nickel(II) antimonate (NiSb₂O₆) (P4₂/mnm), (001) face, top layer a half layer of NiO₂, then SbO₂, from the bulk band edges
functional: HSE06
CBM depth below vacuum: 5.1 eV

MnOF₂ (P2₁/c), (100) face, top layer O, then O, from the bulk band edges
functional: HSE06
CBM depth below vacuum: 5.2 eV

cubic dysprosium(III) oxide, (110) face, top layer DyO₂, then O, from the bulk band edges
functional: HSE06
remark: 4f levels left out
CBM depth below vacuum: 0.5 eV

CuBS2 (I-42d), (110) surface, ending in S over CuB, from the bulk band edges
functional: HSE06
CBM depth below vacuum: 3.1 eV

VPS₄ (C2/m), (111̄) face, top layer S, then S, P and V, from the bulk band edges
functional: HSE06
CBM depth below vacuum: 4.8 eV

LiRbO (Pnma), (001) face, top layer Rb, then O, from the bulk band edges
functional: HSE06
CBM depth below vacuum: -1.2 eV

Cu₂SrO₃ (Cmmm), (001) face, top layer a half layer of Sr, then Cu₂O₃, from the bulk band edges
functional: r²SCAN
CBM depth below vacuum: 0.9 eV

Sr₃LiSbO₆ (R3̄c), (011̄2) face, top layer a half layer of LiSr, then O, from the bulk band edges
functional: HSE06
CBM depth below vacuum: -0.7 eV

Bi₂Y₂O₇ (P2₁), (001) face, top layer O, then Bi, O and O, from the bulk band edges
functional: HSE06
CBM depth below vacuum: 3.6 eV

Zn₂Fe(PO₄)₂·4H₂O (P2₁/c), (101̄) face, top layer H, then a half layer of H and H, from the bulk band edges
functional: r2SCAN+U
CBM depth below vacuum: 2.6 eV

Ag₂BaTe₂ (Pnma), (210) face, top layer 2 Ag, then Ba, from the bulk band edges
functional: r2SCAN+rVV10
CBM depth below vacuum: 3.1 eV

Ru₃Sr₂O₈ (C2/m), (110) face, 10.8-Å-thick slab
functional: r²SCAN
CBM depth below vacuum: 3.5 eV

C₁₆H₂₀Cl₂FeMnN₆O₂ (P1̄), (012̄) face, top layer HN, then a half layer of H, CH and C₃H, from the bulk band edges
functional: HSE06
CBM depth below vacuum: 1.9 eV

SnLi₂S₃ (C2/c), (133̄) face, top layer SnLi2S3, then SnLi2S3, from the bulk band edges
functional: HSE06
CBM depth below vacuum: 4.1 eV

AlGa₅N₃As₃ (P31m), (101̄0) face, 5.3-Å-thick slab
functional: r²SCAN
CBM depth below vacuum: 4.2 eV

thorium oxide telluride (ThOTe) (P4/nmm), (001) face, top layer Te, then Th, from the bulk band edges
functional: HSE06
CBM depth below vacuum: 4.6 eV